compound & functional & remark & static relative permittivity of the film normal to the interface \\
\hline
LaOCl (001) [P4/nmm] on Ir (100) [Fm$\bar{3}$m] & r2SCAN+rVV10 & this method missed its lab check & 10.5 \\